Within HSE06, a (510)-oriented CuTi₂O₅ surface [C2/c] (top layer 2 O (out of Ti₂O₄), then O, Ti₂O (out of Ti₂O₄) and Ti₂O₄, from the bulk band edges) is found to have a surface electron affinity of 4.59 eV.